Calculated properties

Sn₂GeAs₄ (space group P6₃/mmc, No. 194)
functional: r2SCAN+rVV10
unit-cell volume (14 atoms): 315.8 Å³
volume per atom: 22.56 Å³

NbSrNO₂ (space group P4/mmm, No. 123)
functional: PET-MAD-S 1.6 (machine-learned potential)
unit-cell volume: 66.07 Å³
number of atoms in the cell: 5
volume per atom: 13.21 Å³

SnICl (space group Pnma)
functional: optB86b-vdW
unit-cell volume (12 atoms): 372.6 Å³

MgIrNiGa (space group F-43m)
functional: r2SCAN-L
unit-cell volume (16 atoms): 217.6 Å³
volume per atom: 13.60 Å³

HfZrBa₂O₆ (space group P4/mmm, No. 123)
functional: SevenNet-l3i5 (machine-learned potential)
unit-cell volume (10 atoms): 151.3 Å³

Co₃Sc₂LuC₆ (space group C2, No. 5)
functional: PBEsol
unit-cell volume (24 atoms): 252.0 Å³

D022 Al₃V
functional: r2SCAN+D4
unit-cell volume (Z = 2): 114.4 Å³

Ba3AlO (space group Pm-3m)
functional: PBEsol
unit-cell volume: 155.9 Å³
number of atoms in the cell: 5
volume per atom: 31.18 Å³